DFT results

r2SCAN+U gives ilmenite-type MnO3Sn an E_above_hull of 1 meV/atom, a mass density of 6.08 g/cm3 and a formation enthalpy with spin-orbit coupling of -1.976 eV/atom.
r²SCAN predicts that BaCmF5 (#15) has an E_above_hull of 20 meV/atom, a cohesive energy per atom of 5.70 eV/atom, a mass density of 7.16 g/cm3, a total moment μ_tot of 0.00 μB per formula unit and a formation enthalpy with spin-orbit coupling of -4.225 eV/atom.
r2SCAN+rVV10 predicts that AsF9OS (#62) has an E_above_hull of 24 meV/atom, a cohesive energy per atom of 3.43 eV/atom and a mass density of 3.09 g/cm3.
r2SCAN+U+rVV10 gives Br5CuMnTl2 (#36) an E_above_hull of 24 meV/atom, a mass density of 6.03 g/cm3 and a formation enthalpy with spin-orbit coupling of -0.874 eV/atom.
r²SCAN predicts that Tl2AgNp3O12 (R-3m) has an E_above_hull of 80 meV/atom, a cohesive energy per atom of 5.14 eV/atom, a mass density of 7.88 g/cm3 and a formation enthalpy with spin-orbit coupling of -2.163 eV/atom.
r2SCAN+rVV10 predicts that Cl5Fr4K (#71) has an E_above_hull of 55 meV/atom, a mass density of 4.47 g/cm3 and a formation enthalpy with spin-orbit coupling of -2.216 eV/atom.
r2SCAN+rVV10 predicts that BaBiIn (#62) has an E_above_hull of 115 meV/atom, a cohesive energy per atom of 3.17 eV/atom, a mass density of 6.80 g/cm3 and a formation enthalpy with spin-orbit coupling of -0.688 eV/atom.
r2SCAN+rVV10 gives C12H13N3S (#2) an E_above_hull of 236 meV/atom, a cohesive energy per atom of 4.82 eV/atom and a mass density of 1.40 g/cm3.
r2SCAN+rVV10 gives C12H18N6O (#15) an E_above_hull of 199 meV/atom, a cohesive energy per atom of 4.60 eV/atom and a mass density of 1.36 g/cm3.
r2SCAN+rVV10 predicts that C10H16ClCuN4S2 (#15) has an E_above_hull of 186 meV/atom, a cohesive energy per atom of 4.40 eV/atom and a mass density of 1.65 g/cm3.
r²SCAN predicts that PaIrS4 (Cccm) has an E_above_hull of 33 meV/atom, a cohesive energy per atom of 5.43 eV/atom, a mass density of 6.83 g/cm3 and a formation enthalpy with spin-orbit coupling of -1.216 eV/atom.
r2SCAN+rVV10 predicts that BrInLa (#166) has an E_above_hull of 51 meV/atom, a cohesive energy per atom of 4.18 eV/atom and a mass density of 5.75 g/cm3.